{"formula": "TiPd2", "sg": "I4/mmm", "case": "+1.5% uniaxial strain along [100]", "measured": "unstrained TiPd2 (MoSi2 type, I4/mmm): a = 3.24, c = 8.48 Å", "xc": "r²SCAN", "c lattice constant [Å]": 8.733, "theoretical density [g/cm³]": 9.476, "mean nearest-neighbor separation [Å]": 2.666, "smallest first-neighbour distance of palladium [Å]": 2.666, "longest Pd bond length in the first coordination shell [Å]": 3.297, "average lateral strain [%]": -0.909}
{"formula": "monoclinic C2H5F6N2Sb", "sg": "#14", "xc": "r²SCAN+rVV10", "average Bader volume per Sb atom [Å3]": 8.1, "average Bader volume per C atom [Å3]": 8.3, "average Bader volume per N atom [Å3]": 15.9, "average Bader volume per H atom [Å3]": 3.3, "average Bader volume per F atom [Å3]": 15.5}
{"formula": "tetragonal Bi2LaPd", "sg": "#129", "xc": "r²SCAN", "E_form [eV/atom]": -0.81}
{"formula": "half-Heusler LiZnAs", "sg": "F-43m", "xc": "r²SCAN", "frequency of the highest polar LO mode [cm^-1]": 361}
{"formula": "ameghinite (B3H4NaO7)", "xc": "r²SCAN", "elastic modulus c46 [GPa]": 1.8}
{"formula": "a-Zr2Al2O7", "case": "Pb-on-Al substitution (Pb_Al), site-to-site average", "xc": "r²SCAN", "remark": "the same calculation in HSE06 failed its lab check; a learned potential made the glass", "transition level ε(+1/0) measured from the VBM [eV]": 1.78, "transition level ε(0/-1) measured from the VBM [eV]": 1.13, "transition level ε(+1/-1) measured from the VBM [eV]": 1.46}
{"formula": "cubic Cu2MoO4", "sg": "#227", "xc": "HSE06 + SOC", "intrinsic electrical conductivity divided by the relaxation time at 900 K [×10¹⁸ per Ω m s]": 0.00010}
{"formula": "IrIn3", "sg": "Pnma", "case": "(100) surface, ending in In over Ir", "xc": "r²SCAN", "displacement of surface indium atoms away from the middle of the slab [Å]": -0.26}
{"formula": "orthorhombic Al4Pd2ScSr", "sg": "#38", "xc": "r²SCAN", "elastic modulus c11 [GPa]": 123, "elastic modulus c12 [GPa]": 80.4, "elastic modulus c13 [GPa]": 39.9, "elastic modulus c22 [GPa]": 157, "elastic modulus c23 [GPa]": 61.0, "elastic modulus c33 [GPa]": 75.5}
{"formula": "stannite copper cadmium tin selenide", "case": "face: (0 0 1)", "xc": "r²SCAN+rVV10", "surface energy of the most stable (001) termination [J/m^2]": 0.40}
{"formula": "tetragonal Al4Au3MgY2", "sg": "#115", "xc": "r²SCAN", "E_form [eV/atom]": -0.69}
{"formula": "Zn2InHgAl2", "sg": "P4mm", "xc": "optPBE-vdW", "mean atomic volume [Å³ per atom]": 20.2}
{"formula": "monoclinic Au6PdTi", "sg": "#12", "xc": "r²SCAN", "total DOS at the Fermi energy calculated with SOC [per eV per atom]": 0.55}
{"formula": "tetragonal Al3CuPt4", "sg": "#139", "xc": "r²SCAN", "elastic modulus c11 [GPa]": 307, "elastic modulus c12 [GPa]": 170, "elastic modulus c13 [GPa]": 165, "elastic modulus c33 [GPa]": 283, "elastic modulus c44 [GPa]": 93.9, "elastic modulus c66 [GPa]": 138}
{"formula": "tetragonal AgPd8", "sg": "#139", "xc": "r²SCAN", "average interband contribution to Im(ε) in the 800–2500 nm range": 42}
{"formula": "NaIBr", "sg": "C2/m", "xc": "r²SCAN+rVV10", "calculated minimum vertical gap between the valence and conduction bands [eV]": 1.53, "calculated E_g (with SOC) [eV]": 1.46}
{"formula": "tetragonal GaZn2", "sg": "#139", "xc": "r²SCAN", "reflectance dip wavelength [nm]": 660, "reflectivity at the dip [%]": 65}
{"formula": "orthorhombic BaS5Sn2", "sg": "#56", "xc": "HSE06, corrected for spin-orbit coupling", "E_form [eV/atom]": -0.94}
{"formula": "tetragonal CaPt2ScTa", "sg": "#119", "xc": "PET-MAD-S 1.6 (machine-learned potential)", "incompressibility [GPa]": 108}
{"formula": "AlSbO4", "sg": "Cmmm", "case": "holes", "xc": "r²SCAN + SOC", "S at carrier concentration 1e+18 cm⁻³ and T = 300 K [uV/K]": 532, "S at carrier concentration 1e+19 cm⁻³ and T = 300 K [uV/K]": 336, "S at carrier concentration 1e+20 cm⁻³ and T = 300 K [uV/K]": 154, "S at carrier concentration 1e+21 cm⁻³ and T = 300 K [uV/K]": 45}
{"formula": "Y4Ag3", "sg": "I4/mmm", "xc": "r²SCAN", "number of electrons outside the atoms per formula unit": 0.39}
{"formula": "tetragonal Ba2FN", "sg": "#141", "xc": "HSE", "calculated band gap E_g [eV]": 1.16}
{"formula": "tetragonal CuMnS4Zn2", "sg": "#121", "xc": "r²SCAN", "relative change in magnetic moment per unit volumetric strain, (dM/M)/(dV/V)": 0.52, "bulk modulus [GPa]": 74.9}
{"formula": "orthorhombic O5SrZr2", "sg": "#65", "xc": "r²SCAN", "theoretical density [g/cm³]": 5.11, "atomization energy per atom [eV/atom]": 7.00}